We ran r2SCAN+SOC on mobile electrons in defect chalcopyrite Ga2HgS4 (I-4, No. 82) and found that its absolute Seebeck coefficient S(T = 300 K) at doping level N = 1e+18 cm⁻³ is -300 μV K⁻¹, its absolute Seebeck coefficient S(T = 300 K) at doping level N = 1e+19 cm⁻³ is -126 μV K⁻¹ and its absolute Seebeck coefficient S(T = 300 K) at doping level N = 1e+20 cm⁻³ is -34 μV K⁻¹.
We ran r2SCAN+SOC on mobile electrons in GeHfPt (Pnma, No. 62) (remark: The undoped crystal's own electrons and holes change the coefficient by 10 μV/K or more up to 10²⁰ per cm³ at 300 K, up to 10²⁰ at 600 K and up to 10²¹ at 900 K, and the second set's often at heavier doping and lower temperature too. Those values hang on the overlap, and on giving electrons and holes the same relaxation time. HSE06 gives these bands no gap) and found that its absolute Seebeck coefficient S(T = 300 K) at doping level N = 1e+18 cm⁻³ is -18 μV K⁻¹, its absolute Seebeck coefficient S(T = 300 K) at doping level N = 1e+19 cm⁻³ is -21 μV K⁻¹, its absolute Seebeck coefficient S(T = 300 K) at doping level N = 1e+20 cm⁻³ is -40 μV K⁻¹ and its absolute Seebeck coefficient S(T = 300 K) at doping level N = 1e+21 cm⁻³ is -23 μV K⁻¹.
We ran r2SCAN+SOC on hole-type charge carriers in BaCu2GeS4 (P3121, No. 152) and found that its absolute Seebeck coefficient S(T = 300 K) at doping level N = 1e+18 cm⁻³ is 521 μV K⁻¹, its absolute Seebeck coefficient S(T = 300 K) at doping level N = 1e+19 cm⁻³ is 327 μV K⁻¹, its absolute Seebeck coefficient S(T = 300 K) at doping level N = 1e+20 cm⁻³ is 152 μV K⁻¹ and its absolute Seebeck coefficient S(T = 300 K) at doping level N = 1e+21 cm⁻³ is 55 μV K⁻¹.
When mobile electrons in Cd3Se4TeZn2 (Imm2, No. 44) is calculated with HSE06+SOC, the absolute Seebeck coefficient S(T = 300 K) at doping level N = 1e+18 cm⁻³ is -222 μV K⁻¹ and the absolute Seebeck coefficient S(T = 300 K) at doping level N = 1e+19 cm⁻³ is -75 μV K⁻¹.
We ran r2SCAN+SOC on hole-type charge carriers in CrCu2S4 (I-42m, No. 121) (remark: The undoped crystal's own electrons and holes change the coefficient by 10 μV/K or more up to 10¹⁹ per cm³ at 600 K and up to 10²⁰ at 900 K, and the second set's often at heavier doping and lower temperature too. Those values hang on the gap, and on giving electrons and holes the same relaxation time. r2SCAN usually makes a gap too narrow. HSE06 gives these bands a gap of 1.15 eV) and found that its absolute Seebeck coefficient S(T = 300 K) at doping level N = 1e+18 cm⁻³ is 591 μV K⁻¹, its absolute Seebeck coefficient S(T = 300 K) at doping level N = 1e+19 cm⁻³ is 395 μV K⁻¹, its absolute Seebeck coefficient S(T = 300 K) at doping level N = 1e+20 cm⁻³ is 198 μV K⁻¹ and its absolute Seebeck coefficient S(T = 300 K) at doping level N = 1e+21 cm⁻³ is 55 μV K⁻¹.
We ran HSE06+SOC on mobile electrons in Hf2Lu2O7 (C2/m, No. 12) and found that its absolute Seebeck coefficient S(T = 300 K) at doping level N = 1e+18 cm⁻³ is -394 μV K⁻¹, its absolute Seebeck coefficient S(T = 300 K) at doping level N = 1e+19 cm⁻³ is -204 μV K⁻¹ and its absolute Seebeck coefficient S(T = 300 K) at doping level N = 1e+20 cm⁻³ is -63 μV K⁻¹.
When holes in AgInZrS4 (Imma) is calculated with HSE06+SOC, the absolute Seebeck coefficient S(T = 300 K) at doping level N = 1e+18 cm⁻³ is 600 μV K⁻¹, the absolute Seebeck coefficient S(T = 300 K) at doping level N = 1e+19 cm⁻³ is 407 μV K⁻¹, the absolute Seebeck coefficient S(T = 300 K) at doping level N = 1e+20 cm⁻³ is 240 μV K⁻¹ and the absolute Seebeck coefficient S(T = 300 K) at doping level N = 1e+21 cm⁻³ is 96 μV K⁻¹.
When holes in Ba2ZrTaS6 (P21/c) is calculated with HSE06+SOC, the absolute Seebeck coefficient S(T = 300 K) at doping level N = 1e+18 cm⁻³ is -9 μV K⁻¹, the absolute Seebeck coefficient S(T = 300 K) at doping level N = 1e+19 cm⁻³ is -9 μV K⁻¹, the absolute Seebeck coefficient S(T = 300 K) at doping level N = 1e+20 cm⁻³ is -10 μV K⁻¹ and the absolute Seebeck coefficient S(T = 300 K) at doping level N = 1e+21 cm⁻³ is -12 μV K⁻¹.
When hole-type charge carriers in cubic Ge2Lu2O7 is calculated with r2SCAN+SOC, the absolute Seebeck coefficient S(T = 300 K) at doping level N = 1e+18 cm⁻³ is 755 μV K⁻¹, the absolute Seebeck coefficient S(T = 300 K) at doping level N = 1e+19 cm⁻³ is 557 μV K⁻¹, the absolute Seebeck coefficient S(T = 300 K) at doping level N = 1e+20 cm⁻³ is 359 μV K⁻¹ and the absolute Seebeck coefficient S(T = 300 K) at doping level N = 1e+21 cm⁻³ is 169 μV K⁻¹.
We ran r2SCAN+SOC on holes in Zr2Ni2GaSb (I-42d) (remark: The undoped crystal's own electrons and holes change the coefficient by 10 μV/K or more up to 10¹⁸ per cm³ at 600 K and up to 10²⁰ at 900 K, and the second set's often at heavier doping and lower temperature too. Those values, of which some even have their sign reversed, hang on the gap, and on giving electrons and holes the same relaxation time. HSE06 gives these bands a gap of 0.71 eV) and found that its absolute Seebeck coefficient S(T = 300 K) at doping level N = 1e+18 cm⁻³ is 689 μV K⁻¹, its absolute Seebeck coefficient S(T = 300 K) at doping level N = 1e+19 cm⁻³ is 491 μV K⁻¹, its absolute Seebeck coefficient S(T = 300 K) at doping level N = 1e+20 cm⁻³ is 295 μV K⁻¹ and its absolute Seebeck coefficient S(T = 300 K) at doping level N = 1e+21 cm⁻³ is 119 μV K⁻¹.
We ran HSE06+SOC on mobile electrons in PSiZn (C2/m, No. 12) and found that its absolute Seebeck coefficient S(T = 300 K) at doping level N = 1e+18 cm⁻³ is -377 μV K⁻¹, its absolute Seebeck coefficient S(T = 300 K) at doping level N = 1e+19 cm⁻³ is -185 μV K⁻¹, its absolute Seebeck coefficient S(T = 300 K) at doping level N = 1e+20 cm⁻³ is -51 μV K⁻¹ and its absolute Seebeck coefficient S(T = 300 K) at doping level N = 1e+21 cm⁻³ is -45 μV K⁻¹.
When mobile electrons in ZnSO4·H2O (C2/c, No. 15) is calculated with HSE06+SOC, the absolute Seebeck coefficient S(T = 300 K) at doping level N = 1e+18 cm⁻³ is -403 μV K⁻¹, the absolute Seebeck coefficient S(T = 300 K) at doping level N = 1e+19 cm⁻³ is -213 μV K⁻¹ and the absolute Seebeck coefficient S(T = 300 K) at doping level N = 1e+20 cm⁻³ is -68 μV K⁻¹.
We ran HSE06+SOC on hole-type charge carriers in SiTe (Cmc21, No. 36) and found that its absolute Seebeck coefficient S(T = 300 K) at doping level N = 1e+18 cm⁻³ is 544 μV K⁻¹, its absolute Seebeck coefficient S(T = 300 K) at doping level N = 1e+19 cm⁻³ is 350 μV K⁻¹, its absolute Seebeck coefficient S(T = 300 K) at doping level N = 1e+20 cm⁻³ is 186 μV K⁻¹ and its absolute Seebeck coefficient S(T = 300 K) at doping level N = 1e+21 cm⁻³ is 74 μV K⁻¹.
We ran HSE06+SOC on mobile electrons in C2PdRb2 (P-3m1, No. 164) and found that its absolute Seebeck coefficient S(T = 300 K) at doping level N = 1e+18 cm⁻³ is -511 μV K⁻¹, its absolute Seebeck coefficient S(T = 300 K) at doping level N = 1e+19 cm⁻³ is -315 μV K⁻¹, its absolute Seebeck coefficient S(T = 300 K) at doping level N = 1e+20 cm⁻³ is -138 μV K⁻¹ and its absolute Seebeck coefficient S(T = 300 K) at doping level N = 1e+21 cm⁻³ is -37 μV K⁻¹.
When holes in LiHoGe (P-62m) is calculated with r2SCAN+SOC (remark: The undoped crystal's own electrons and holes change the coefficient by 10 μV/K or more up to 10²⁰ per cm³ at 300 K, up to 10²⁰ at 600 K and up to 10²¹ at 900 K, and the second set's often at heavier doping and lower temperature too. Those values, of which some even have their sign reversed, hang on the overlap, and on giving electrons and holes the same relaxation time. r2SCAN can close a real gap. In the DFT code and without spin-orbit coupling, HSE06 gives these bands no gap), the absolute Seebeck coefficient S(T = 300 K) at doping level N = 1e+18 cm⁻³ is -37 μV K⁻¹, the absolute Seebeck coefficient S(T = 300 K) at doping level N = 1e+19 cm⁻³ is -34 μV K⁻¹, the absolute Seebeck coefficient S(T = 300 K) at doping level N = 1e+20 cm⁻³ is 19 μV K⁻¹ and the absolute Seebeck coefficient S(T = 300 K) at doping level N = 1e+21 cm⁻³ is 27 μV K⁻¹.
When electrons in YWB4 (Pbam) is calculated with r2SCAN+SOC (remark: The undoped crystal's own electrons and holes change the coefficient by 10 μV/K or more up to 10¹⁸ per cm³ at 300 K, up to 10¹⁹ at 600 K and up to 10²⁰ at 900 K, and the second set's often at heavier doping and lower temperature too. Those values hang on the gap, and on giving electrons and holes the same relaxation time. r2SCAN usually makes a gap too narrow. HSE06 gives these bands a gap of 0.44 eV), the absolute Seebeck coefficient S(T = 300 K) at doping level N = 1e+18 cm⁻³ is -536 μV K⁻¹, the absolute Seebeck coefficient S(T = 300 K) at doping level N = 1e+19 cm⁻³ is -391 μV K⁻¹, the absolute Seebeck coefficient S(T = 300 K) at doping level N = 1e+20 cm⁻³ is -207 μV K⁻¹ and the absolute Seebeck coefficient S(T = 300 K) at doping level N = 1e+21 cm⁻³ is -65 μV K⁻¹.
We ran HSE06+SOC on electrons in CaZn2Sb2 (P-3m1) and found that its absolute Seebeck coefficient S(T = 300 K) at doping level N = 1e+18 cm⁻³ is -408 μV K⁻¹, its absolute Seebeck coefficient S(T = 300 K) at doping level N = 1e+19 cm⁻³ is -232 μV K⁻¹, its absolute Seebeck coefficient S(T = 300 K) at doping level N = 1e+20 cm⁻³ is -110 μV K⁻¹ and its absolute Seebeck coefficient S(T = 300 K) at doping level N = 1e+21 cm⁻³ is -26 μV K⁻¹.
We ran HSE06+SOC on hole-type charge carriers in Cs3F3H12N4 (I-43d, No. 220) (remark: The holes are so heavy that they may hop rather than move in bands, which the calculation assumes) and found that its absolute Seebeck coefficient S(T = 300 K) at doping level N = 1e+18 cm⁻³ is 760 μV K⁻¹, its absolute Seebeck coefficient S(T = 300 K) at doping level N = 1e+19 cm⁻³ is 562 μV K⁻¹, its absolute Seebeck coefficient S(T = 300 K) at doping level N = 1e+20 cm⁻³ is 364 μV K⁻¹ and its absolute Seebeck coefficient S(T = 300 K) at doping level N = 1e+21 cm⁻³ is 171 μV K⁻¹.
We ran r2SCAN+SOC on mobile electrons in In3S6Sb (P21/m, No. 11) and found that its absolute Seebeck coefficient S(T = 300 K) at doping level N = 1e+18 cm⁻³ is -561 μV K⁻¹, its absolute Seebeck coefficient S(T = 300 K) at doping level N = 1e+19 cm⁻³ is -363 μV K⁻¹, its absolute Seebeck coefficient S(T = 300 K) at doping level N = 1e+20 cm⁻³ is -174 μV K⁻¹ and its absolute Seebeck coefficient S(T = 300 K) at doping level N = 1e+21 cm⁻³ is -50 μV K⁻¹.
When mobile electrons in HgINO3 (Pnma, No. 62) is calculated with HSE06+SOC, the absolute Seebeck coefficient S(T = 300 K) at doping level N = 1e+18 cm⁻³ is -592 μV K⁻¹, the absolute Seebeck coefficient S(T = 300 K) at doping level N = 1e+19 cm⁻³ is -396 μV K⁻¹, the absolute Seebeck coefficient S(T = 300 K) at doping level N = 1e+20 cm⁻³ is -209 μV K⁻¹ and the absolute Seebeck coefficient S(T = 300 K) at doping level N = 1e+21 cm⁻³ is -53 μV K⁻¹.
We ran r2SCAN+SOC on mobile electrons in PdSe4Sn (C2/m, No. 12) (remark: The undoped crystal's own electrons and holes change the coefficient by 10 μV/K or more up to 10¹⁹ per cm³ at 300 K, up to 10²⁰ at 600 K and up to 10²⁰ at 900 K, and the second set's often at heavier doping and lower temperature too. Those values hang on the gap, and on giving electrons and holes the same relaxation time. r2SCAN usually makes a gap too narrow. HSE06 gives these bands a gap of 0.32 eV) and found that its absolute Seebeck coefficient S(T = 300 K) at doping level N = 1e+18 cm⁻³ is -64 μV K⁻¹, its absolute Seebeck coefficient S(T = 300 K) at doping level N = 1e+19 cm⁻³ is -297 μV K⁻¹, its absolute Seebeck coefficient S(T = 300 K) at doping level N = 1e+20 cm⁻³ is -190 μV K⁻¹ and its absolute Seebeck coefficient S(T = 300 K) at doping level N = 1e+21 cm⁻³ is -77 μV K⁻¹.
When hole-type charge carriers in GeIO6Rb (P312, No. 149) is calculated with HSE06+SOC (remark: The holes are so heavy that they may hop rather than move in bands, which the calculation assumes), the absolute Seebeck coefficient S(T = 300 K) at doping level N = 1e+18 cm⁻³ is 858 μV K⁻¹, the absolute Seebeck coefficient S(T = 300 K) at doping level N = 1e+19 cm⁻³ is 660 μV K⁻¹, the absolute Seebeck coefficient S(T = 300 K) at doping level N = 1e+20 cm⁻³ is 461 μV K⁻¹ and the absolute Seebeck coefficient S(T = 300 K) at doping level N = 1e+21 cm⁻³ is 262 μV K⁻¹.
We ran r2SCAN+SOC on mobile electrons in Ge4Ni4Zr3 (Immm, No. 71) (remark: The undoped crystal's own electrons and holes change the coefficient by 10 μV/K or more up to 10²¹ per cm³ at 300 K, up to 10²¹ at 600 K and up to 10²¹ at 900 K, and the second set's often at heavier doping and lower temperature too. Those values, of which some even have their sign reversed, hang on the overlap, and on giving electrons and holes the same relaxation time. HSE06 gives these bands no gap) and found that its absolute Seebeck coefficient S(T = 300 K) at doping level N = 1e+18 cm⁻³ is 11 μV K⁻¹, its absolute Seebeck coefficient S(T = 300 K) at doping level N = 1e+19 cm⁻³ is 11 μV K⁻¹, its absolute Seebeck coefficient S(T = 300 K) at doping level N = 1e+20 cm⁻³ is 10 μV K⁻¹ and its absolute Seebeck coefficient S(T = 300 K) at doping level N = 1e+21 cm⁻³ is -1 μV K⁻¹.
When hole-type charge carriers in Ag3S4Sb (I-42m, No. 121) is calculated with r2SCAN+SOC (remark: The undoped crystal's own electrons and holes change the coefficient by 10 μV/K or more up to 10¹⁹ per cm³ at 600 K and up to 10¹⁹ at 900 K, and the second set's often at heavier doping and lower temperature too. Those values, of which some even have their sign reversed, hang on the gap, and on giving electrons and holes the same relaxation time. r2SCAN usually makes a gap too narrow. HSE06 gives these bands a gap of 1.16 eV), the absolute Seebeck coefficient S(T = 300 K) at doping level N = 1e+18 cm⁻³ is 623 μV K⁻¹, the absolute Seebeck coefficient S(T = 300 K) at doping level N = 1e+19 cm⁻³ is 428 μV K⁻¹, the absolute Seebeck coefficient S(T = 300 K) at doping level N = 1e+20 cm⁻³ is 250 μV K⁻¹ and the absolute Seebeck coefficient S(T = 300 K) at doping level N = 1e+21 cm⁻³ is 103 μV K⁻¹.
When mobile electrons in emplectite BiCuS2 is calculated with r2SCAN+SOC (remark: The undoped crystal's own electrons and holes change the coefficient by 10 μV/K or more up to 10¹⁸ per cm³ at 600 K and up to 10²⁰ at 900 K, and the second set's often at heavier doping and lower temperature too. Those values hang on the gap, and on giving electrons and holes the same relaxation time. r2SCAN usually makes a gap too narrow), the absolute Seebeck coefficient S(T = 300 K) at doping level N = 1e+18 cm⁻³ is -542 μV K⁻¹, the absolute Seebeck coefficient S(T = 300 K) at doping level N = 1e+19 cm⁻³ is -350 μV K⁻¹, the absolute Seebeck coefficient S(T = 300 K) at doping level N = 1e+20 cm⁻³ is -194 μV K⁻¹ and the absolute Seebeck coefficient S(T = 300 K) at doping level N = 1e+21 cm⁻³ is -87 μV K⁻¹.
We ran r2SCAN+SOC on mobile electrons in BeHg3Te4 (I-42m, No. 121) (remark: The undoped crystal's own electrons and holes change the coefficient by 10 μV/K or more up to 10¹⁸ per cm³ at 600 K and up to 10¹⁸ at 900 K, and the second set's often at heavier doping and lower temperature too. Those values hang on the gap, and on giving electrons and holes the same relaxation time. r2SCAN usually makes a gap too narrow. HSE06 gives these bands a gap of 0.60 eV) and found that its absolute Seebeck coefficient S(T = 300 K) at doping level N = 1e+18 cm⁻³ is -112 μV K⁻¹ and its absolute Seebeck coefficient S(T = 300 K) at doping level N = 1e+19 cm⁻³ is -41 μV K⁻¹.
We ran r2SCAN+SOC on holes in (UO2)2(C2O4)(OH)2·2H2O (P-1) and found that its absolute Seebeck coefficient S(T = 300 K) at doping level N = 1e+18 cm⁻³ is 696 μV K⁻¹, its absolute Seebeck coefficient S(T = 300 K) at doping level N = 1e+19 cm⁻³ is 498 μV K⁻¹, its absolute Seebeck coefficient S(T = 300 K) at doping level N = 1e+20 cm⁻³ is 302 μV K⁻¹ and its absolute Seebeck coefficient S(T = 300 K) at doping level N = 1e+21 cm⁻³ is 119 μV K⁻¹.
We ran HSE06+SOC on mobile electrons in B2Ir5Sc2Si (P4/mbm, No. 127) and found that its absolute Seebeck coefficient S(T = 300 K) at doping level N = 1e+18 cm⁻³ is -15 μV K⁻¹, its absolute Seebeck coefficient S(T = 300 K) at doping level N = 1e+19 cm⁻³ is -15 μV K⁻¹, its absolute Seebeck coefficient S(T = 300 K) at doping level N = 1e+20 cm⁻³ is -15 μV K⁻¹ and its absolute Seebeck coefficient S(T = 300 K) at doping level N = 1e+21 cm⁻³ is -12 μV K⁻¹.
When mobile electrons in BLiSi2 (P42/nmc, No. 137) is calculated with r2SCAN+SOC, the absolute Seebeck coefficient S(T = 300 K) at doping level N = 1e+18 cm⁻³ is -615 μV K⁻¹, the absolute Seebeck coefficient S(T = 300 K) at doping level N = 1e+19 cm⁻³ is -418 μV K⁻¹, the absolute Seebeck coefficient S(T = 300 K) at doping level N = 1e+20 cm⁻³ is -232 μV K⁻¹ and the absolute Seebeck coefficient S(T = 300 K) at doping level N = 1e+21 cm⁻³ is -98 μV K⁻¹.
We ran r2SCAN+SOC on hole-type charge carriers in Ba3O14P2TeZn3 (P321, No. 150) and found that its absolute Seebeck coefficient S(T = 300 K) at doping level N = 1e+18 cm⁻³ is 697 μV K⁻¹, its absolute Seebeck coefficient S(T = 300 K) at doping level N = 1e+19 cm⁻³ is 498 μV K⁻¹, its absolute Seebeck coefficient S(T = 300 K) at doping level N = 1e+20 cm⁻³ is 300 μV K⁻¹ and its absolute Seebeck coefficient S(T = 300 K) at doping level N = 1e+21 cm⁻³ is 106 μV K⁻¹.
We ran HSE06+SOC on mobile electrons in Ga3InN4 (P3m1, No. 156) and found that its absolute Seebeck coefficient S(T = 300 K) at doping level N = 1e+18 cm⁻³ is -270 μV K⁻¹, its absolute Seebeck coefficient S(T = 300 K) at doping level N = 1e+19 cm⁻³ is -104 μV K⁻¹ and its absolute Seebeck coefficient S(T = 300 K) at doping level N = 1e+20 cm⁻³ is -27 μV K⁻¹.
We ran r2SCAN+SOC on mobile electrons in Al2B2BaO7 (R32, No. 155) and found that its absolute Seebeck coefficient S(T = 300 K) at doping level N = 1e+18 cm⁻³ is -415 μV K⁻¹, its absolute Seebeck coefficient S(T = 300 K) at doping level N = 1e+19 cm⁻³ is -223 μV K⁻¹ and its absolute Seebeck coefficient S(T = 300 K) at doping level N = 1e+20 cm⁻³ is -74 μV K⁻¹.